Calculated properties

Formula & Symmetry & Case & Method & Remark & Result & experiment \\
\hline
HfNAt & - & P_N in a sheet, sublattice concentration 1/8 & HISS & - & calculated widest gap near the Fermi level 2.128 eV; calculated gap between filled and empty levels 2.128 eV & - \\
UO2Cl2 (uranyl dichloride) & Pnma, #62 & V_O, Wyckoff position 4c at (0.3, 0.25, 0.94) & r2SCAN with HSE06 band edges & further charges may be stable & emission width at 300 K (hole capture at charge 0) 0.50 eV & - \\
InCu4Mg & F-43m, #216 & - & r2SCAN & - & resistivity rise at 300 K 0.36 % per K; resistivity at 77 K 1.6 μΩ cm; resistivity of 8nm wire along best of three axes at 300 K 20 μΩ cm; current weighted mean free path at 300 K 11 nm; Drude lifetime at 300 K 11 fs; electronic thermal conductivity by Wiedemann Franz at 300 K 82 W/(m K) & - \\
Sn4Ag2Sr3 & C2/m, #12 & - & r2SCAN & - & resistivity times mean free path along worst axis 70.1 ×10⁻¹⁶ Ω m² & - \\
YP7 & P21/c & - & r2SCAN shifted to the HSE06 gap & - & refractive index at 589 nm (at 12° from a) 4.22; refractive index at 589 nm (at 27° from c) 4.43; refractive index at 589 nm (along b) 4.70 & - \\
AlGaO3 & R32, #155 & Mg_Al & r2SCAN with HSE06 band edges & - & emission width at 300 K (electron capture at charge 0) 0.70 eV & - \\
(100)-oriented Sn2Pd2La surface & C2/m, #12 & thickness t = 8.4 Å & r2SCAN & - & mean distance to the nearest neighbour 2.767 Å; distance between the film's outermost nuclei 7.220 Å; shortest distance between two atoms 2.605 Å & - \\
(101)-oriented Al8Cu4Tb surface & I4/mmm, #139 & terminated by Al over TbCu2Al2 & r2SCAN & - & work function 4.1 eV & - \\
LiCdSBr & P3m1 & - & r2SCAN+rVV10 & - & mean Bader basin volume (Li) 3.8 Å³; mean Bader basin volume (Cd) 20.7 Å³; mean Bader basin volume (S) 33.1 Å³; mean Bader basin volume (Br) 42.4 Å³ & - \\
ScMnRuSi2 & I-4m2 & - & r2SCAN & - & mean interband ε2 from 800 to 2500 nm 25 & - \\
Cr4GdRb5O16 & P2/m, #10 & - & r2SCAN & - & hole mass (along b) 8.2 m_e; hole mass (along a) 11 m_e & - \\
HfN(100)/single-layer SnSe2 junction & - & - & r2SCAN+rVV10 with HSE06 band edges & the sheet didn't stay whole; this method failed a lab check: a barrier's change between two contacts, against spectra & electron barrier 0.056 eV; hole barrier 1.379 eV & - \\
Nb2TiTe6 & C2/m, #12 & - & r2SCAN+rVV10 & - & field gradient Vzz (Ti) -3.28 ×10²¹ V/m²; field gradient's asymmetry (Ti) 0.53; quadrupole coupling size (Ti) 19.6 MHz; highest NQR line (Ti) 4.08 MHz; field gradient Vzz (Nb) -7.04 ×10²¹ V/m²; field gradient's asymmetry (Nb) 0.39 & - \\
Ti5N6 & C2/m & - & r2SCAN & - & net moment 0.0 μB per atom & - \\
MnCd3Te4 & Pmm2, #25 & - & HSE06 & - & calculated band gap 2.0 eV & - \\
Ca2RhPt3Si4 & P-4m2 & - & r2SCAN & - & nearest neighbours (Pt–Si) 2.42 Å; nearest neighbours (Rh–Si) 2.44 Å; nearest neighbours (Ca–Pt) 3.13 Å & - \\
(11-20)-oriented Sc7CoCl12 surface & R-3, #148 & terminated by Cl over Cl, from the bulk band edges & HSE06 & - & surface ionization energy 4.3 eV & - \\
Al2InP3 & Immm, #71 & lattice parameters set to GaAl2P3 values & PBEsol & - & lowest optical phonon at the zone centre (negative if imaginary) 95.59 cm⁻¹ & - \\
Pb3Cd5S2Se2Te4 & Fmmm, #69 & - & r2SCAN & doubtful: the cell and its end members may not have kept one structure & energy of mixing from Pb4SSeTe2 and Cd4SSeTe2 in the Pmmm structure 42.14 meV/atom & - \\
ZnCo8Nb3 & R3m, #160 & - & r2SCAN & - & plasma frequency 2.39 eV; rms Fermi velocity 1.52 ×10⁵ m/s; resistivity times mean free path 14.8 ×10⁻¹⁶ Ω m²; lowest plasma frequency 2.05 eV; highest plasma frequency 2.55 eV; resistivity times mean free path along best axis 13.2 ×10⁻¹⁶ Ω m² & - \\
ZnPtTa & P-62m, #189 & - & r2SCAN & - & colour CIELAB (L*) 79; colour CIELAB (a*) -1; colour CIELAB (b*) -1; colour CIELAB (C*) 1 & - \\
Ir2CoScB & P4/mmm, #123 & - & r2SCAN & - & interband ε2 (3 eV) 21; interband ε2 (5 eV) 11 & - \\
Mg2PdGa6 & C2/m & - & r2SCAN & - & unscreened plasma energy of free electrons 6.55 eV; least unscreened plasma energy over polarisations 5.80 eV; lowest plasmon 14.30 eV; plasmonic quality −ε1/ε2 at 633 nm 0.62; sunlight absorbed by an opaque piece 25 %; daylight through a 10 nm film 14 % & - \\
Ag2Hg2GeO5 & P2/c & - & r2SCAN+rVV10 & - & volume 16 Å³ per atom & - \\
Ti3Cr2Si3 & P63/mcm & - & r2SCAN & - & electrons per atom (filled shells, Ti 3d) 3.0; band centre from the Fermi level (filled shells, Ti 3d) -1.93 eV; electrons per atom (filled shells, Cr 3d) 5.3; band centre from the Fermi level (filled shells, Cr 3d) -2.29 eV; electrons per atom (filled shells, Si 3p) 3.0; band centre from the Fermi level (filled shells, Si 3p) -3.76 eV & - \\
GaInAg2Se4 & I-4, #82 & - & r2SCAN+rVV10 and r2SCAN & - & mean electronic permittivity 8.01 & - \\
ScAg3In & Cmcm & - & r2SCAN & - & mean Bader basin volume (Sc) 11.7 Å³; mean Bader basin volume (Ag) 20.6 Å³; mean Bader basin volume (In) 20.1 Å³ & - \\
AuRb2Br3Cl & Amm2, #38 & - & PBEsol & - & volume 35 Å³ per atom & - \\
CrVO3 & P1 & - & r2SCAN+U shifted to the HSE06 gap & - & calculated onset above band gap 0.15 eV; onset of direct absorption at 10 per μm 3.09 eV; direct absorption at 589 nm 0.00 per μm; efficiency of an ideal solar cell 0.5 μm thick by direct absorption 8.1 % & - \\
Ba3Sb2O8 & R-3m, #166 & biaxial ε∥ = +2.4%, (0001) plane & PBEsol+D3 & - & energy relative to the unstrained cell 6.633 meV/atom; mean in-plane stress, positive in tension 2.502 GPa & - \\
tetragonal calcium titanium trioxide & I4/mcm, #140 & - & evGW@r2SCAN & - & calculated smallest direct gap 4.995 eV & CaTiO3 (orthorhombic perovskite, Pnma): smallest direct gap 3.5 eV (Gamma-Gamma, approximate) \\
(10-1)-oriented Sb2TeS5 surface & P21/m, #11 & - & r2SCAN+rVV10 & - & surface energy 0.2 J/m² & - \\